{"formula": "La2Lu3ZrGa4", "sg": "C222", "xc": "PET-OMAD-S (machine-learned potential)", "unit-cell volume [Å³]": 497.7, "number of atoms in the cell": 20, "volume per atom [Å³]": 24.88}